formula & symmetry & case & method & median MFP of heat-carrying phonons [nm] & median phonon group velocity (heat-carrying modes) [km/s] & median τph (heat carriers) [ps] \\
\hline
YMoB4 & Pbam & 300 K & DFT-r2SCAN & 210 & 5.0 & 46 \\
Cs4RuO4 & C2/m & 300 K & r2SCAN+rVV10 & 7.5 & 1.5 & 4.7 \\